1. Zr$_{2}$Rh$_{3}$Pd$_{3}$(112) (space group Pmmm): r²SCAN energy of adsorption of H$_{2}$O (r²SCAN meta-GGA) -0.88 eV, energy of adsorption of NH$_{3}$ (r²SCAN meta-GGA) -1.18 eV, r2SCAN adsorption energy difference (H$_{2}$O minus NH$_{3}$) 0.298 eV